HgZnTe2 (space group R-3m); r2SCAN; unit cell volume (hexagonal axes): 311.1 Å³; number of formula units Z: 3
CaSbTe2 (space group P4/mmm); r²SCAN+rVV10; unit cell volume: 126.6 Å³; number of atoms in the cell: 4; volume per atom: 31.65 Å³
Ca2AuP (space group Cmcm, no. 63); PET-MAD-S 1.6 (machine-learned potential); unit cell volume (Z = 4): 420.7 Å³
Ca3GaAs3 (space group Pnma); r²SCAN+rVV10; unit cell volume: 677.9 Å³; number of atoms in the cell: 28
Ca2PdPt3Al4 (space group P-4m2, no. 115); r2SCAN; unit cell volume: 187.0 Å³; number of atoms in the cell: 10
Zr2S3 (space group C2/m, no. 12); optPBE-vdW; unit cell volume: 414.1 Å³; number of atoms in the cell: 20
Pb2ScBiO6 (space group R-3, no. 148); SevenNet-l3i5+D3(BJ) (machine-learned potential); unit cell volume (hexagonal axes): 428.1 Å³; number of formula units Z: 3; volume per atom: 14.27 Å³
Nd3Cu2Hf(PO4)(SO4)3(TeO3)4 (space group P1, no. 1); HSE06; unit cell volume (42 atoms): 589.3 Å³
Zr2GeN (space group P63/mmc, no. 194); r2SCAN; unit cell volume: 126.9 Å³; number of atoms in the cell: 8
CdZnS2 (space group R3m, no. 160); PBEsol+D3; unit cell volume (hexagonal axes, 12 atoms): 259.1 Å³; volume per atom: 21.59 Å³
TaNb3As4Se4 (space group C2, no. 5); r²SCAN+SOC; unit cell volume (24 atoms): 456.0 Å³; volume per atom: 19.00 Å³
δ′-niobium(III) nitride; rSCAN; unit cell volume (Z = 2): 43.44 Å³; volume per atom: 10.86 Å³
HfTi2NbO8 (space group C222, no. 21); SevenNet-0 (machine-learned potential); unit cell volume (24 atoms): 309.4 Å³
cubic K2PtBr6 (space group Fm-3m); PET-MAD-S 1.6 (machine-learned potential); unit cell volume (36 atoms): 1118 Å³
Au6Bi3Te2Se (space group Cm); mBEEF; unit cell volume: 569.9 Å³; number of formula units Z: 2; volume per atom: 23.75 Å³
VCrPt2 (space group P4/mmm, no. 123); r2SCAN (remark: doubtful: the run may have ended in a false, metastable or unconverged electronic or spin state); unit cell volume: 173.4 Å³; number of formula units Z: 3